Formula & Space group & Case & Method & Result \\
\hline
IrNiGeSi & Pmc21 & - & DFT (r2SCAN) & D(E) averaged from about 0.2 eV below to about 0.2 eV above E$_{F}$ 0.312 states/eV per atom \\
Mg2Cd & Fm-3m & on the lattice of Mg2Sn & DFT (LDA) & D(E) averaged from about 0.2 eV below to about 0.2 eV above E$_{F}$ 0.495 states/eV per atom; Fermi-surface average of v$_{F}$ 9.296 10⁵ m/s; direction-averaged Drude plasma frequency 7.084 eV; orientation-averaged ρλ product 10.13 10⁻¹⁶ Ω m² \\